Simulation summary

Q: What does r²SCAN give for ThSe [#129]?
A: The magnetic moment per formula unit is 0.00 μB.

Task: estimate the EV93 result for AlCoFe [#194] (remark: another spin order may be lower).
Answer: magnetic moment per formula unit 3.26 μB

Task: estimate the r²SCAN result for MnNi2O4 [Fd-3m] (remark: another spin order may be lower).
Answer: magnetic moment per formula unit 7.0 μB

Q: What does r²SCAN give for AlPtNi₄Co₄ [#65]?
A: The magnetic moment per formula unit is 9.92 μB.

Task: estimate the GGA-PBEsol result for Mn2Co [Fmmm] (remark: another spin order may be lower).
Answer: magnetic moment per formula unit 3.63 μB

Task: estimate the r²SCAN result for BiLiSe₂ [#227].
Answer: magnetic moment per formula unit 0.00 μB

Task: estimate the LAK result for Ru₂Gd [#227] (remark: doubtful).
Answer: magnetic moment per formula unit 5.46 μB

Q: What does LAK give for cubic perovskite CrLaO₃ (remark: not the ground state)?
A: The magnetic moment per formula unit is 3.0 μB.